First-principles data

O6Ra2TeZn in P-3m1 was studied in DFT-r2SCAN, where its net magnetic moment equals 0.0 μB/atom.
Within r2SCAN+rVV10, Br8Ca2KPu in P2/m is found to have a net magnetic moment of 0.4 μB/atom.
Within DFT-r2SCAN, Cu3S8V4 in Cm is found to have a net magnetic moment of 0.5 μB/atom.
F6PdRu in R-3 (+1% biaxial strain in the (0001) plane, other dimensions held) was studied in DFT-r2SCAN (remark: doubtful: two programs disagree under PBEsol), where its net magnetic moment equals 0.0 μB/atom.
Within r2SCAN+U, CaMn2O(PO4)2 in Pnma is found to have a net magnetic moment of 0.6 μB/atom.
NTeTi3 in Cmcm was studied in DFT-r2SCAN, where its net magnetic moment equals 0.1 μB/atom.
Within DFT-r2SCAN, Hf3V2Ge3 in P63/mcm is found to have a net magnetic moment of 0.0 μB/atom.
Experiment gives CoS2 (Pa-3) a saturation moment per atom of 0.293 μB (pyrite). cattierite (CoS2) was studied in vdW-DF3-opt2, where its net magnetic moment equals 0.3 μB/atom.